Within r2SCAN+U, YPtCrO5 (I4/mmm) is found to have a cell volume V (Z = 4) of 469.4 Å³ and a volume per atom of 14.67 Å³.